Simulation summary

Cs3NaW2O8 (Pmn21) | DFT-r2SCAN | conventional cell volume 588.3 Å³ | number of atoms in the cell 28
Re3S4Cl (P-1) | PET-OMAD-S+D3(BJ) (machine-learned potential) | conventional cell volume 299.8 Å³ | number of formula units Z 2 | volume per atom 18.74 Å³